DFT results

* orthorhombic Ba$_{2}$YGaTe$_{5}$ in Cmc2$_{1}$, No. 36, mobile holes (h⁺): HSE06+SOC thermoelectric power (TEP) at 300 K with doping of 1e+18 per cubic centimetre 411 μV/K, thermoelectric power (TEP) at 300 K with doping of 1e+19 per cubic centimetre 227 μV/K, thermoelectric power (TEP) at 300 K with doping of 1e+20 per cubic centimetre 103 μV/K, thermoelectric power (TEP) at 300 K with doping of 1e+21 per cubic centimetre 19 μV/K